Calculated properties

orthorhombic Ba3Cu2O5 [Pmmn] / r2SCAN / cell volume: 1341 Å³ / number of atoms in the cell: 80
monoclinic Li6Ni3In5GaO15 [C2/c] / r2SCAN / unit cell volume: 1211 Å³ / number of formula units Z: 4 / volume per atom: 10.09 Å³
tetragonal HfZrCo2Ir2Zn2 [P-4m2] / r2SCAN / cell volume V: 118.6 Å³ / number of atoms in the cell: 8
tetragonal LiIrPtZn [I4/mmm] / r2SCAN+rVV10 / unit cell volume: 215.0 Å³ / number of atoms in the cell: 16